## MoWC2 [P-3m1, no. 164]
PET-OMAD-S (machine-learned potential) results
entropy at 298.15 K: 68.44 J/(mol K)

## hcp Lu
PET-OMAD-S (machine-learned potential) results
entropy at 298.15 K: 49.26 J/(mol K)
experiment: standard entropy 50.96 J/(mol K) (hcp, 298.15 K)

## Ca2Sb [I4/mmm, no. 139]
GGA-PBEsol results
entropy at 298.15 K: 117.63 J/(mol K)

## Ga4As3Sb [P3m1, no. 156]
GGA-PBEsol results
entropy at 298.15 K: 279.44 J/(mol K)

## KZnAs [P63/mmc, no. 194]
PET-OMAD-S (machine-learned potential) results
entropy at 298.15 K: 123.27 J/(mol K)

## CaCN2 [R-3m, no. 166]
GGA-PBEsol results
entropy at 298.15 K: 71.12 J/(mol K)
experiment: standard entropy 81.6 J/(mol K) (F5_1, 298 K)

## GaAlN2 [R3m, no. 160]
GGA-PBEsol results
entropy at 298.15 K: 52.40 J/(mol K)

## NbIr [P4/mmm]
PET-OMAD-S (machine-learned potential) results
entropy at 298.15 K: 73.94 J/(mol K)

## hexagonal HfB2, pressurized to 2.5 GPa
PET-OMAD-S (machine-learned potential) results
entropy at 298.15 K: 45.36 J/(mol K)
experiment: HfB2 (P6/mmm) at ambient pressure: standard entropy 10.2 cal/(mol K) (298 K)

## SnSi3 [P3m1, no. 156]
GGA-PBEsol results
entropy at 298.15 K: 103.80 J/(mol K)

## Y2AsPO8 [I-4m2]
GGA-PBEsol results
entropy at 298.15 K: 210.0 J/(mol K)
long-wavelength refractive index (mean over directions): 1.867
birefringence (extraordinary less ordinary index): 0.121

## tetragonal PtS, pressurized to 2.5 GPa
PET-OMAD-S (machine-learned potential) results
entropy at 298.15 K: 58.66 J/(mol K)
experiment: PtS (cooperite, P42/mmc) at ambient pressure: standard entropy 55.1 J/(mol K) (298.15 K)

## hcp Ag [P63/mmc, no. 194]
GGA-PBEsol results
entropy at 298.15 K: 41.60 J/(mol K)
experiment: Ag (native silver, Fm-3m): standard entropy 42.55 J/(mol K) (298 K)

## CaGaSnH [P3m1, no. 156]
PET-OMAD-S (machine-learned potential) results
entropy at 298.15 K: 123.80 J/(mol K)

## AlB2-type NbB2 [P6/mmm, no. 191], pressurized to 2 GPa
PET-OMAD-S (machine-learned potential) results
entropy at 298.15 K: 40.26 J/(mol K)
experiment: NbB2 (P6/mmm) at ambient pressure: standard entropy 37.7 J/(mol K) (298 K)

## hexagonal TiB2
PET-OMAD-S (machine-learned potential) results
entropy at 298.15 K: 27.897 J/(mol K)
experiment: standard entropy 28.5 J/(mol K) (hexagonal, 298 K)